Q: What does DFT (r2SCAN) give for Ca2 N1 Ru1 Sn1 (space group P4/mmm, tetragonal)?
A: The energy above the hull (EAH) is 121 meV per atom, the E_coh per atom is 4.31 eV per atom, the N(E_F) is 0.46 per eV per atom, the bare Sommerfeld coefficient is 5.45 mJ/(mol K²), the calculated density is 5.30 g/cm^3 and the SOC-corrected formation energy is -0.604 eV per atom.

Q: What does DFT (r2SCAN) give for Be5 Zr1 (space group P6/mmm, hexagonal)?
A: The energy above the hull (EAH) is 0.0 meV per atom, the E_coh per atom is 4.38 eV per atom, the N(E_F) is 0.27 per eV per atom, the bare Sommerfeld coefficient is 3.78 mJ/(mol K²) and the calculated density is 3.63 g/cm^3.
As measured, it has a density of 3.598 g/cm³ (X-ray density).

Q: What does DFT (r2SCAN) give for V4Fe5Ga (space group P4/mmm)?
A: The energy above the hull (EAH) is 105 meV per atom, the E_coh per atom is 4.55 eV per atom, the N(E_F) is 0.79 per eV per atom, the bare Sommerfeld coefficient is 18.7 mJ/(mol K²) and the calculated density is 7.37 g/cm^3.

Q: What does DFT (r2SCAN) give for Ba3 Ga4 Pd4 (space group I-43m, cubic)?
A: The energy above the hull (EAH) is 60 meV per atom, the E_coh per atom is 3.74 eV per atom, the N(E_F) is 0.57 per eV per atom, the bare Sommerfeld coefficient is 14.9 mJ/(mol K²) and the calculated density is 7.14 g/cm^3.

Q: What does DFT (r2SCAN) give for ScCuAu (space group I4mm)?
A: The energy above the hull (EAH) is 9 meV per atom, the E_coh per atom is 4.37 eV per atom, the N(E_F) is 0.34 per eV per atom, the bare Sommerfeld coefficient is 2.40 mJ/(mol K²), the calculated density is 10.16 g/cm^3 and the SOC-corrected formation energy is -0.604 eV per atom.

Task: estimate the DFT (r2SCAN) result for In5 Mg1 Sn4 (space group P4/mmm, tetragonal).
Answer: energy above the hull (EAH) 124 meV per atom, E_coh per atom 2.59 eV per atom, N(E_F) 0.48 per eV per atom, bare Sommerfeld coefficient 11.3 mJ/(mol K²), calculated density 6.79 g/cm^3 and SOC-corrected formation energy 0.085 eV per atom

Task: estimate the DFT (r2SCAN) result for Ag3 Au2 Sc4 (space group P-3m1, trigonal).
Answer: energy above the hull (EAH) 79 meV per atom, E_coh per atom 3.98 eV per atom, N(E_F) 0.75 per eV per atom, bare Sommerfeld coefficient 15.93 mJ/(mol K²), calculated density 8.50 g/cm^3 and SOC-corrected formation energy -0.495 eV per atom

Task: estimate the DFT (r2SCAN) result for C2 Nb4 P1 Sb1 (space group P-6m2, hexagonal).
Answer: energy above the hull (EAH) 45 meV per atom, E_coh per atom 6.55 eV per atom, N(E_F) 0.46 per eV per atom, bare Sommerfeld coefficient 8.64 mJ/(mol K²), calculated density 7.70 g/cm^3 and SOC-corrected formation energy -0.689 eV per atom